Simulation summary

tetragonal TaVO5 (1 0 1) surface [No. 85], terminated by O over a half layer of O and O, from the bulk band edges by DFT-r2SCAN => surface electron affinity 6.53 eV